First-principles data

AgRbS2SeZr [P2_1/m], at T = 300 K
functional: r²SCAN+rVV10
κL ∥ a (within one 100 nm grain): 0.52 W m⁻¹ K⁻¹
b-axis lattice thermal conductivity of a single 100 nm grain: 1.5 W m⁻¹ K⁻¹
intragrain lattice thermal conductivity along c for a grain size of 100 nm: 0.65 W m⁻¹ K⁻¹

C19H15ClN2O [P-1]
functional: r²SCAN + spin-orbit coupling
spin splitting of the valence band: 0.00 meV
valence-band spin-splitting strength αv: 0.00 eV Å
CB spin splitting: 0.00 meV
conduction band spin splitting parameter αc: 0.00 eV Å